Ni3CuO4 (Cmmm)
functional: r2SCAN+U
volume of the unit cell (16 atoms): 148.5 Å³

zinc selenide (P4_2/mnm)
functional: SevenNet-0 (machine-learned potential)
volume of the unit cell (8 atoms): 199.2 Å³
volume per atom: 24.90 Å³

IrBe2Al (F-43m)
functional: r2SCAN meta-GGA
volume of the unit cell: 183.7 Å³
number of formula units Z: 4
volume per atom: 11.48 Å³

Mo5Ta2 (R-3m)
functional: r2SCAN+SOC
volume of the unit cell (hexagonal axes, Z = 3): 340.5 Å³